Simulation summary

Task: estimate the r2SCAN result for CaHfNi₂ (space group P4/mmm, no. 123).
Answer: unscreened Drude ħω_p 4.61 eV, lowest of the three principal unscreened plasma energies 3.92 eV, energy of the lowest-lying plasmon 12.66 eV, Q_LSP (−ε′/ε″) at 633 nm 0.15, total solar absorptance of an opaque surface 41 % and visible light transmission (VLT) through a 10 nm film 37 %

Q: What does r2SCAN give for TiNb3Ga2C2 (space group P3m1)?
A: The unscreened Drude ħω_p is 3.50 eV, the lowest of the three principal unscreened plasma energies is 2.28 eV, the energy of the lowest-lying plasmon is 19.49 eV, the total solar absorptance of an opaque surface is 47 %, the visible light transmission (VLT) through a 10 nm film is 24 % and the width of the hyperbolic frequency range is 0.00 eV.

Q: What does r2SCAN give for Ti2NbIn (space group P4/mmm)?
A: The unscreened Drude ħω_p is 3.89 eV, the lowest of the three principal unscreened plasma energies is 2.97 eV, the energy of the lowest-lying plasmon is 17.11 eV, the total solar absorptance of an opaque surface is 44 %, the visible light transmission (VLT) through a 10 nm film is 20 % and the width of the hyperbolic frequency range is 0.00 eV.

Task: estimate the r2SCAN result for Ag₂Au₃ (space group I4/mmm, no. 139).
Answer: unscreened Drude ħω_p 8.49 eV, lowest of the three principal unscreened plasma energies 7.51 eV, Q_LSP (−ε′/ε″) at 633 nm 7.0, total solar absorptance of an opaque surface 17 %, visible light transmission (VLT) through a 10 nm film 65 % and width of the hyperbolic frequency range 0.00 eV

Task: estimate the r2SCAN result for MgTiRhZn (space group P4mm, no. 99).
Answer: unscreened Drude ħω_p 3.51 eV, lowest of the three principal unscreened plasma energies 3.08 eV, energy of the lowest-lying plasmon 11.68 eV, total solar absorptance of an opaque surface 46 %, visible light transmission (VLT) through a 10 nm film 21 % and width of the hyperbolic frequency range 0.00 eV

Task: estimate the r2SCAN result for Ga3Al2 (space group Fdd2).
Answer: unscreened Drude ħω_p 9.36 eV, lowest of the three principal unscreened plasma energies 9.14 eV, energy of the lowest-lying plasmon 14.34 eV, Q_LSP (−ε′/ε″) at 633 nm 2.3, total solar absorptance of an opaque surface 10 % and visible light transmission (VLT) through a 10 nm film 8 %

Task: estimate the r2SCAN result for AgCu₃S₃ (space group R3̄, no. 148).
Answer: unscreened Drude ħω_p 2.76 eV, lowest of the three principal unscreened plasma energies 2.15 eV, energy of the lowest-lying plasmon 1.98 eV, width of the transparency window above the plasmon 0.14 eV, total solar absorptance of an opaque surface 53 % and visible light transmission (VLT) through a 10 nm film 82 %

Task: estimate the r2SCAN result for FeCo₂InC (space group P4/mmm, no. 123).
Answer: unscreened Drude ħω_p 3.55 eV, energy of the lowest-lying plasmon 15.51 eV, total solar absorptance of an opaque surface 50 %, visible light transmission (VLT) through a 10 nm film 28 %, width of the hyperbolic frequency range 0.00 eV and ⟨ε2^inter⟩ (800–2500 nm) 24

Q: What does r2SCAN give for Ti₂Pd₂Cu₂InGa (space group P4̄m2, no. 115)?
A: The unscreened Drude ħω_p is 3.14 eV, the lowest of the three principal unscreened plasma energies is 2.91 eV, the energy of the lowest-lying plasmon is 13.82 eV, the total solar absorptance of an opaque surface is 49 %, the visible light transmission (VLT) through a 10 nm film is 34 % and the width of the hyperbolic frequency range is 0.00 eV.

Q: What does r2SCAN give for La₂Ir₃Ga (space group R3̄m, no. 166)?
A: The unscreened Drude ħω_p is 3.80 eV, the energy of the lowest-lying plasmon is 12.81 eV, the Q_LSP (−ε′/ε″) at 633 nm is 0.04, the total solar absorptance of an opaque surface is 42 %, the visible light transmission (VLT) through a 10 nm film is 22 % and the width of the hyperbolic frequency range is 0.00 eV.

Q: What does r2SCAN give for CaMg₁₁Ag (space group C2/m, no. 12)?
A: The unscreened Drude ħω_p is 5.22 eV, the lowest of the three principal unscreened plasma energies is 5.05 eV, the energy of the lowest-lying plasmon is 10.28 eV, the Q_LSP (−ε′/ε″) at 633 nm is 1.6, the total solar absorptance of an opaque surface is 17 % and the visible light transmission (VLT) through a 10 nm film is 25 %.

Task: estimate the r2SCAN result for TaV₂Ga (space group P4/mmm, no. 123).
Answer: unscreened Drude ħω_p 2.87 eV, lowest of the three principal unscreened plasma energies 1.81 eV, energy of the lowest-lying plasmon 19.74 eV, total solar absorptance of an opaque surface 45 %, visible light transmission (VLT) through a 10 nm film 17 % and width of the hyperbolic frequency range 0.00 eV

Q: What does r2SCAN give for tetragonal YSi₂?
A: The unscreened Drude ħω_p is 5.61 eV, the lowest of the three principal unscreened plasma energies is 5.19 eV, the energy of the lowest-lying plasmon is 15.90 eV, the Q_LSP (−ε′/ε″) at 633 nm is 0.57, the total solar absorptance of an opaque surface is 32 % and the visible light transmission (VLT) through a 10 nm film is 22 %.

Task: estimate the r2SCAN+rVV10 result for Ca₃LaTe₄ (space group I4/mmm, no. 139).
Answer: unscreened Drude ħω_p 2.97 eV, lowest of the three principal unscreened plasma energies 2.73 eV, energy of the lowest-lying plasmon 1.12 eV, width of the transparency window above the plasmon 0.11 eV, total solar absorptance of an opaque surface 74 % and visible light transmission (VLT) through a 10 nm film 88 %

Q: What does r2SCAN give for Hf₄MnIr₂ (space group R3̄m, no. 166)?
A: The unscreened Drude ħω_p is 4.27 eV, the lowest of the three principal unscreened plasma energies is 4.07 eV, the energy of the lowest-lying plasmon is 13.55 eV, the total solar absorptance of an opaque surface is 50 %, the visible light transmission (VLT) through a 10 nm film is 23 % and the width of the hyperbolic frequency range is 0.00 eV.

Q: What does r2SCAN give for TaNb₂Pd₈ (space group C2/m, no. 12)?
A: The unscreened Drude ħω_p is 2.92 eV, the lowest of the three principal unscreened plasma energies is 2.36 eV, the energy of the lowest-lying plasmon is 10.04 eV, the total solar absorptance of an opaque surface is 42 %, the visible light transmission (VLT) through a 10 nm film is 16 % and the width of the hyperbolic frequency range is 0.00 eV.

Task: estimate the r2SCAN result for Y₅PtAg₄ (space group P4/mmm, no. 123).
Answer: unscreened Drude ħω_p 4.92 eV, lowest of the three principal unscreened plasma energies 4.61 eV, energy of the lowest-lying plasmon 11.53 eV, Q_LSP (−ε′/ε″) at 633 nm 0.66, total solar absorptance of an opaque surface 38 % and visible light transmission (VLT) through a 10 nm film 53 %

Q: What does r2SCAN give for RhPtGa₄ (space group I4₁/amd, no. 141)?
A: The unscreened Drude ħω_p is 6.96 eV, the Q_LSP (−ε′/ε″) at 633 nm is 2.6, the total solar absorptance of an opaque surface is 24 %, the visible light transmission (VLT) through a 10 nm film is 51 % and the ⟨ε2^inter⟩ (800–2500 nm) is 27.

Q: What does r2SCAN give for RhIn5 (space group I4/mcm)?
A: The unscreened Drude ħω_p is 4.05 eV, the lowest of the three principal unscreened plasma energies is 3.53 eV, the energy of the lowest-lying plasmon is 12.39 eV, the Q_LSP (−ε′/ε″) at 633 nm is 0.09, the total solar absorptance of an opaque surface is 36 % and the visible light transmission (VLT) through a 10 nm film is 14 %.

Task: estimate the r2SCAN result for Y₂TiIr₄Ge₃ (space group P4̄m2, no. 115).
Answer: unscreened Drude ħω_p 2.82 eV, lowest of the three principal unscreened plasma energies 1.91 eV, energy of the lowest-lying plasmon 17.83 eV, total solar absorptance of an opaque surface 51 %, visible light transmission (VLT) through a 10 nm film 26 % and width of the hyperbolic frequency range 0.00 eV

Task: estimate the r2SCAN+rVV10 result for Ca₂La₄Sb₃N₂ (space group I4/mmm, no. 139).
Answer: unscreened Drude ħω_p 1.85 eV, lowest of the three principal unscreened plasma energies 0.50 eV, energy of the lowest-lying plasmon 0.75 eV, width of the transparency window above the plasmon 0.40 eV, total solar absorptance of an opaque surface 68 % and visible light transmission (VLT) through a 10 nm film 49 %

Q: What does r2SCAN give for ordered Hf₂In₂.₅Al₀.₅ (space group P4/m, no. 83)?
A: The unscreened Drude ħω_p is 3.71 eV, the lowest of the three principal unscreened plasma energies is 3.09 eV, the energy of the lowest-lying plasmon is 13.78 eV, the total solar absorptance of an opaque surface is 45 %, the visible light transmission (VLT) through a 10 nm film is 21 % and the width of the hyperbolic frequency range is 0.00 eV.

Q: What does r2SCAN give for Pd₃Ag (space group I4/mmm, no. 139)?
A: The unscreened Drude ħω_p is 4.86 eV, the lowest of the three principal unscreened plasma energies is 4.23 eV, the energy of the lowest-lying plasmon is 7.36 eV, the Q_LSP (−ε′/ε″) at 633 nm is 0.61, the total solar absorptance of an opaque surface is 31 % and the visible light transmission (VLT) through a 10 nm film is 25 %.

Q: What does r2SCAN give for CrRhGa2 (space group Fm-3m)?
A: The unscreened Drude ħω_p is 4.34 eV, the energy of the lowest-lying plasmon is 18.95 eV, the total solar absorptance of an opaque surface is 50 %, the visible light transmission (VLT) through a 10 nm film is 28 % and the ⟨ε2^inter⟩ (800–2500 nm) is 20.